Calculated properties

Crystal	Space group	Method	Result
rock-salt tantalum carbide	No. 225	PBE	unit cell volume (Z = 4) 89.81 Å³; volume per atom 11.23 Å³
SnGeC8	No. 160	rev-vdW-DF2	unit cell volume (hexagonal axes, 30 atoms) 268.4 Å³